Task: estimate the r2SCAN result for La3AuC (space group P21/m).
Answer: (ρλ)_max (worst transport axis) 26.7 ×10⁻¹⁶ Ω m²

Q: What does r2SCAN give for Zr2Fe12P7 (space group P-6)?
A: The (ρλ)_max (worst transport axis) is 325 ×10⁻¹⁶ Ω m².